r2SCAN+U run on BaMn2Ti2O7 (Imm2) finished: distance to the next valence band of its spin = 0.46 eV